Calculated properties

- orthorhombic Sn2Ca3Sr (space group Pmc2_1): HSE06 with spin–orbit coupling 300 K conductivity-to-relaxation-time ratio (undoped) 2.7e-05 ×10¹⁸ per Ω m s, 600 K conductivity-to-relaxation-time ratio (undoped) 0.020 ×10¹⁸ per Ω m s, 900 K conductivity-to-relaxation-time ratio (undoped) 0.23 ×10¹⁸ per Ω m s